crystal, space group, functional, bulk modulus [GPa]
B2 ZrRu, Pm-3m, r²SCAN, 193